DFT results

formula; space group; case; method; result
PbLa3I3; I4132, cubic; -; r²SCAN+rVV10; "energy above the convex hull 0.0 meV/atom; cohesion energy 4.25 eV/atom; density of states at the Fermi level 0.45 per eV per atom; unenhanced Sommerfeld coefficient γ 7.49 mJ/(mol K²); mass density 6.16 g/cm³; E_form (SOC) -1.369 eV/atom"
Ru4IrCo; P3m1, trigonal; -0.8% uniaxial strain along [11-20]; PBEsol+DMFT; Sommerfeld coefficient γ 24.282 mJ/(mol K²)